Computed values

crystal  space group  case  method  isomer shift against α-iron (Fe) [mm/s]  quadrupole splitting (Fe) [mm/s]  field gradient Vzz (Fe) [×10²¹ V/m²]  field gradient's asymmetry (Fe)
C12H16FeN6O2S2  P-1  57Fe Mössbauer spectroscopy  r2SCAN+rVV10  0.42  0.99  5.79  0.41